Simulation summary

* AgCuC2 (space group C2/m, #12): PBEsol calculated density 7.155 g/cm3, average nearest-neighbor distance 2.022 angstrom, a-axis length 6.604 angstrom, cell parameter along the b axis 2.749 angstrom, cell parameter along the c axis 5.581 angstrom, conventional unit-cell parameter β 116.5 degrees
* Na4Mn2Sc3RhO10 (space group Cm): r2SCAN maximum magnetic moment on an individual atom 3.32 μ_B, saturation magnetisation μ_0M_s 0.00 T, magnitude of the spin polarisation P at the Fermi energy 0.00 %, energy by which FM order is favored over the best competing order -16 meV per magnetic atom
* ScPd2Pt (space group P4/mmm, #123): r2SCAN computed band gap 0.00 eV
* Ca2Pt3GeSi4 (space group P-4m2, #115): r2SCAN DOS(E_F) 0.38 per eV per atom
* La2CuPtO6 (space group C2/m, #12): r2SCAN computed smallest direct band-gap energy E_g,dir 0.99 eV, computed E_g^SOC 0.90 eV
* Y3InO (space group C2/c, #15): r2SCAN absorptive part of the interband relative permittivity at 3 eV 9.6, absorptive part of the interband relative permittivity at 5 eV 6.3
* Eu2VO4(SO4) (space group I-4m2, #119): r2SCAN plasma energy 0.13 eV, root mean square (RMS) electron velocity on the Fermi surface 0.08 ×10⁵ m/s, figure of merit ρ_0λ 265 ×10⁻¹⁶ Ω m², smallest intraband plasma frequency 0.09 eV, maximum Drude plasma frequency 0.15 eV, ρ × λ (best axis) 216 ×10⁻¹⁶ Ω m²
* ZnSe, Cr_i migration, zinc-blende, +2 charge state, unpaired electrons: 4: HSE06 (remark: this method missed its lab check) 3D migration barrier 0.76 eV